Q: What does r²SCAN+U give for LiMn(SO4)(OH) (space group P21/c)?
A: The vibrational free energy (50 K) is 111 meV/atom, the vibrational free energy (100 K) is 110 meV/atom, the vibrational free energy (200 K) is 103 meV/atom, the vibrational free energy (298 K) is 89 meV/atom, the vibrational free energy (600 K) is 17 meV/atom and the vibrational free energy (1000 K) is -127 meV/atom.

Task: estimate the r²SCAN result for CaBa2F8 (space group Cm).
Answer: vibrational free energy (50 K) 36 meV/atom, vibrational free energy (100 K) 33 meV/atom, vibrational free energy (200 K) 16 meV/atom, vibrational free energy (298 K) -12 meV/atom, vibrational free energy (600 K) -137 meV/atom and vibrational free energy (1000 K) -362 meV/atom

Q: What does r²SCAN give for ordered Ge0.5Si0.5S2 (space group I-4)?
A: The vibrational free energy (50 K) is 50 meV/atom, the vibrational free energy (100 K) is 47 meV/atom, the vibrational free energy (200 K) is 34 meV/atom, the vibrational free energy (298 K) is 11 meV/atom, the vibrational free energy (600 K) is -97 meV/atom and the vibrational free energy (1000 K) is -297 meV/atom.

Task: estimate the r²SCAN+rVV10 result for In2Mg3Se6 (space group R3).
Answer: vibrational free energy (50 K) 30 meV/atom, vibrational free energy (100 K) 25 meV/atom, vibrational free energy (200 K) 3 meV/atom, vibrational free energy (298 K) -30 meV/atom, vibrational free energy (600 K) -173 meV/atom and vibrational free energy (1000 K) -422 meV/atom

Q: What does r²SCAN+rVV10 give for IrCs2OCl5 (space group Cmcm)?
A: The vibrational free energy (50 K) is 31 meV/atom, the vibrational free energy (100 K) is 24 meV/atom, the vibrational free energy (200 K) is 0.0 meV/atom, the vibrational free energy (298 K) is -35 meV/atom, the vibrational free energy (600 K) is -186 meV/atom and the vibrational free energy (1000 K) is -444 meV/atom.

Task: estimate the r²SCAN result for BeCd3S4 (space group P-43m).
Answer: vibrational free energy (50 K) 40 meV/atom, vibrational free energy (100 K) 36 meV/atom, vibrational free energy (200 K) 18 meV/atom, vibrational free energy (298 K) -9 meV/atom, vibrational free energy (600 K) -134 meV/atom and vibrational free energy (1000 K) -359 meV/atom

Task: estimate the r²SCAN result for FeNi2Se4 (space group C2/m).
Answer: vibrational free energy (50 K) 28 meV/atom, vibrational free energy (100 K) 24 meV/atom, vibrational free energy (200 K) 4 meV/atom, vibrational free energy (298 K) -28 meV/atom, vibrational free energy (600 K) -167 meV/atom and vibrational free energy (1000 K) -411 meV/atom

Q: What does r²SCAN give for BaAgPdF6 (space group P1)?
A: The vibrational free energy (50 K) is 39 meV/atom, the vibrational free energy (100 K) is 35 meV/atom, the vibrational free energy (200 K) is 17 meV/atom, the vibrational free energy (298 K) is -12 meV/atom, the vibrational free energy (600 K) is -139 meV/atom and the vibrational free energy (1000 K) is -367 meV/atom.

Q: What does r²SCAN give for Li2CaGeO4 (lithium calcium germanate) (space group I-42m)?
A: The vibrational free energy (50 K) is 73 meV/atom, the vibrational free energy (100 K) is 72 meV/atom, the vibrational free energy (200 K) is 65 meV/atom, the vibrational free energy (298 K) is 52 meV/atom, the vibrational free energy (600 K) is -25 meV/atom and the vibrational free energy (1000 K) is -182 meV/atom.

Q: What does r²SCAN give for SnHfBa2O6 (space group Fm-3m)?
A: The vibrational free energy (50 K) is 54 meV/atom, the vibrational free energy (100 K) is 52 meV/atom, the vibrational free energy (200 K) is 40 meV/atom, the vibrational free energy (298 K) is 19 meV/atom, the vibrational free energy (600 K) is -84 meV/atom and the vibrational free energy (1000 K) is -276 meV/atom.

Q: What does r²SCAN give for BiTeO4 (space group C2)?
A: The vibrational free energy (50 K) is 60 meV/atom, the vibrational free energy (100 K) is 58 meV/atom, the vibrational free energy (200 K) is 46 meV/atom, the vibrational free energy (298 K) is 25 meV/atom, the vibrational free energy (600 K) is -73 meV/atom and the vibrational free energy (1000 K) is -259 meV/atom.

Task: estimate the r²SCAN result for A15 trimolybdenum silicide (space group Pm-3n).
Answer: vibrational free energy (50 K) 43 meV/atom, vibrational free energy (100 K) 41 meV/atom, vibrational free energy (200 K) 29 meV/atom, vibrational free energy (298 K) 8 meV/atom, vibrational free energy (600 K) -99 meV/atom and vibrational free energy (1000 K) -299 meV/atom

Task: estimate the r²SCAN+U result for Ba2GdMoO6 (space group C2/m).
Answer: vibrational free energy (50 K) 50 meV/atom, vibrational free energy (100 K) 47 meV/atom, vibrational free energy (200 K) 32 meV/atom, vibrational free energy (298 K) 8 meV/atom, vibrational free energy (600 K) -103 meV/atom and vibrational free energy (1000 K) -308 meV/atom

Q: What does r²SCAN+rVV10 give for La2SrSe4 (space group Fd-3m)?
A: The vibrational free energy (50 K) is 20 meV/atom, the vibrational free energy (100 K) is 13 meV/atom, the vibrational free energy (200 K) is -14 meV/atom, the vibrational free energy (298 K) is -53 meV/atom, the vibrational free energy (600 K) is -218 meV/atom and the vibrational free energy (1000 K) is -495 meV/atom.

Task: estimate the r²SCAN result for CeRhAs (space group Pnma).
Answer: vibrational free energy (50 K) 23 meV/atom, vibrational free energy (100 K) 17 meV/atom, vibrational free energy (200 K) -9 meV/atom, vibrational free energy (298 K) -46 meV/atom, vibrational free energy (600 K) -204 meV/atom and vibrational free energy (1000 K) -473 meV/atom

Q: What does r²SCAN give for C15 YFe2 (space group Fd-3m)?
A: The vibrational free energy (50 K) is 29 meV/atom, the vibrational free energy (100 K) is 25 meV/atom, the vibrational free energy (200 K) is 7 meV/atom, the vibrational free energy (298 K) is -23 meV/atom, the vibrational free energy (600 K) is -158 meV/atom and the vibrational free energy (1000 K) is -396 meV/atom.